Simulation summary

Mo2W4NbTa (space group #115) / PET-MAD-S 1.6 (machine-learned potential) / lowest optical phonon frequency at Γ (imaginary shown as negative) 114.5 cm-1
W3Al2Ta (space group #123) / r²SCAN / lowest optical phonon frequency at Γ (imaginary shown as negative) 100.5 cm-1
Zn5S3Te2 (space group C2), +1.5% uniaxial strain along [010] / PBEsol / lowest optical phonon frequency at Γ (imaginary shown as negative) 72.63 cm-1
CSi7 (space group #8) / r²SCAN / lowest optical phonon frequency at Γ (imaginary shown as negative) 126.2 cm-1
AgLaBa2F8 (space group #139) / r2SCAN+D4 / lowest optical phonon frequency at Γ (imaginary shown as negative) 48.51 cm-1 / one-third of the trace of the high-frequency dielectric tensor 2.427 / n_avg (long-wavelength limit, mean over directions) 1.558 / optical anisotropy Δn (n_e − n_o) 0.000
InAgIrMg (space group #216) / HSE06 / lowest optical phonon frequency at Γ (imaginary shown as negative) 92.27 cm-1
AlPt3 (space group #221), -1.5% uniaxial strain along [111] / r²SCAN / lowest optical phonon frequency at Γ (imaginary shown as negative) 96.60 cm-1
Rb5CsC2O6F2 (space group #6) / PBEsol / lowest optical phonon frequency at Γ (imaginary shown as negative) -51.88 cm-1 / one-third of the trace of the high-frequency dielectric tensor 2.483 / n_avg (long-wavelength limit, mean over directions) 1.576
CsCdInBr2Cl4 (space group C2) / r²SCAN / lowest optical phonon frequency at Γ (imaginary shown as negative) 36.99 cm-1 / one-third of the trace of the high-frequency dielectric tensor 2.727 / n_avg (long-wavelength limit, mean over directions) 1.651
In5P3Sb2 (space group R3m) / r²SCAN / lowest optical phonon frequency at Γ (imaginary shown as negative) 27.92 cm-1 / directionally averaged lattice thermal conductivity κ_L at room temperature 11.87 W m⁻¹ K⁻¹ / κ_L perpendicular to c at room temperature 13.39 W m⁻¹ K⁻¹ / average lattice thermal conductivity of the isotopically pure crystal at room temperature 11.92 W m⁻¹ K⁻¹
bismuth sulfide bromide (space group #11) / r2SCAN+D3(BJ) / lowest optical phonon frequency at Γ (imaginary shown as negative) 39.06 cm-1
In5GaAs3Sb3 (space group P3m1) / PET-MAD-S 1.6 (machine-learned potential) / lowest optical phonon frequency at Γ (imaginary shown as negative) 25.15 cm-1 / directionally averaged lattice thermal conductivity κ_L at room temperature 7.308 W m⁻¹ K⁻¹ / κ_L perpendicular to c at room temperature 7.689 W m⁻¹ K⁻¹ / κ_L,c(300 K) 6.546 W m⁻¹ K⁻¹ / average lattice thermal conductivity of the isotopically pure crystal at room temperature 7.333 W m⁻¹ K⁻¹
4Hb-tantalum(IV) sulfide, -0.5% biaxial strain in the (0001) plane / rVV10 / lowest optical phonon frequency at Γ (imaginary shown as negative) 18.76 cm-1
tantalum(V) oxide (space group #65), +2.4% biaxial strain in the (010) plane, other dimensions held / PBEsol / lowest optical phonon frequency at Γ (imaginary shown as negative) -228.1 cm-1 / one-third of the trace of the high-frequency dielectric tensor 5.596 / n_avg (long-wavelength limit, mean over directions) 2.366 [experiment: unstrained Ta2O5 (phase not stated): electronic permittivity 4.84 (from refractive index squared), refractive index 2.24 (single crystal, at 514.5 nm)]
ZnAg2Sc3 (space group #123) / HSE06 / lowest optical phonon frequency at Γ (imaginary shown as negative) 81.95 cm-1
HgCdTe2 (space group #160) / MACE-MPA-0 (machine-learned potential) / lowest optical phonon frequency at Γ (imaginary shown as negative) 21.45 cm-1
PtCoSe4 (space group #10), +1.5% uniaxial strain along [010] / r2SCAN+rVV10 / lowest optical phonon frequency at Γ (imaginary shown as negative) 114.7 cm-1
MgAuGaSe3 (space group Cm) / PBEsol / lowest optical phonon frequency at Γ (imaginary shown as negative) 11.64 cm-1
rubidium arsenide (space group #225) / AM05 / lowest optical phonon frequency at Γ (imaginary shown as negative) 36.41 cm-1
Zn5Hg3S5Se3 (space group #156) / PET-MAD-S 1.6 (machine-learned potential) / lowest optical phonon frequency at Γ (imaginary shown as negative) 12.36 cm-1
In2RbCsCl6 (space group #8) / PET-OMAD-S+D3(BJ) (machine-learned potential) / lowest optical phonon frequency at Γ (imaginary shown as negative) 37.08 cm-1
SnCd5S4Te2 (space group #156), on the lattice of Cd5ZnS4Te2 / PBEsol / lowest optical phonon frequency at Γ (imaginary shown as negative) -35.98 cm-1
BiCuBaTe3 (space group #11) / PET-OMat-S (machine-learned potential) / lowest optical phonon frequency at Γ (imaginary shown as negative) 26.51 cm-1 / directionally averaged lattice thermal conductivity κ_L at room temperature 0.490 W m⁻¹ K⁻¹ / average lattice thermal conductivity of the isotopically pure crystal at room temperature 0.490 W m⁻¹ K⁻¹
Rb3CsSe2 (space group #115) / PBEsol / lowest optical phonon frequency at Γ (imaginary shown as negative) 43.61 cm-1 / one-third of the trace of the high-frequency dielectric tensor 3.481 / n_avg (long-wavelength limit, mean over directions) 1.866